crystal  space group  theory  remark  formation energy [eV per atom]
KRb3Br4F4  Amm2, No. 38  DFT (PBEsol)  -  -1.9
HfSn3S6Se2  R-3m, No. 166  DFT (LDA)  doubtful: it includes the strain energy of another functional's geometry  -0.7
thallium magnesium uranium telluride Tl3Mg2UTe6  C2/m, No. 12  r2SCAN+rVV10  -  -0.7
ScAl8  I4/mmm  DFT (r2SCAN)  -  -0.1